formula & space group & theory & remark & magnetic moment [μB per formula unit] \\
\hline
ZnGaHfN3 & R3m & r²SCAN & - & 0.00 \\
Co2Pt2Cu3 & C2/m & r²SCAN & another spin order may be lower & 4.33 \\
cubic Nb3Sn & - & optB88-vdW & - & 0.00 \\
Mn2VSi & F-43m & r²SCAN & doubtful; another spin order may be lower & 5.15 \\